- ordered USe₀.₅S₀.₅ (R3̄m, #166): r2SCAN nearest neighbours (U–S) 2.80 Å, nearest neighbours (U–Se) 2.95 Å
- tetragonal GaAgS₂, (110) in-plane biaxial strain of +1.6%: r2SCAN hole mass (harmonic mean over directions) 0.536 m_e, mean in-plane stress, positive in tension 1.698 GPa
- WNiLi₄O₆ (C2, #5): r²SCAN+U net magnetic moment 0.2 μB per atom
- Al₃InPSb₃ (R3m, #160): OFR2 mean electron effective mass 0.18 electron masses
- RuCoAsO₆ (P3̄1c, #163): r²SCAN+U Neel temperature 29 K, mean field temperature 185 K, Curie Weiss temperature -393 K
- In₂CuSe₂S₂ (C2, #5): r²SCAN+rVV10 states at the Fermi level per eV per atom of its element (Cu 3d) 1.28, states at the Fermi level per eV per atom of its element (In 5s) 0.012, states at the Fermi level per eV per atom of its element (In 5p) 0.055, states at the Fermi level per eV per atom of its element (Se 4p) 1.01, states at the Fermi level per eV per atom of its element (S 3p) 0.59
- Sn₄Ni₁₅Hf (P4/mmm, #123): r2SCAN interband ε2 (0.5 eV) 44, interband ε2 (0.75 eV) 67, interband ε2 (1 eV) 70, interband ε2 (1.25 eV) 64, interband ε2 (1.5 eV) 43, interband ε2 (2 eV) 21
- Ca₄SiAs (P4/mmm, #123): r2SCAN interband ε2 (3 eV) 7.3, interband ε2 (5 eV) 7.5
- K₂CsOI (P4/mmm, #123): HSE06 calculated least direct gap 1.67 eV, calculated band gap with spin-orbit coupling 1.67 eV, calculated least direct gap with spin-orbit coupling 1.67 eV
- Y2TaNbO8 (P2), on the lattice of In2TaNbO8: PBEsol median energy of the optical transitions 8.122 eV
- Al₂SSe₂ (Cc, #9): r2SCAN volume 24 Å³ per atom
- PtRh₅ (Cmmm, #65): SevenNet-0 (machine-learned potential) shear modulus (Hill average) 64.31 GPa, Young's modulus (Hill average) 178.3 GPa, Poisson's ratio (Hill average) 0.386, longitudinal speed of sound in a polycrystal 5.057 km/s, transverse speed of sound in a polycrystal 2.178 km/s, elastic Debye temperature 300.6 K